Simulation summary

CaMgAl intermetallic (Amm2)
functional: r²SCAN
computed E_gap: 0.0 eV

potassium Kurrol's salt (KPO3) (P21/c)
functional: r²SCAN
computed E_gap: 5.9 eV

La6NiTe5 (lanthanum nickel telluride) (C2/m)
functional: HSE
computed E_gap: 0.0 eV

Y2PbSi (yttrium lead silicide) (Amm2), cell parameters taken from Y2SiGe
functional: HSE
computed E_gap: 0.0 eV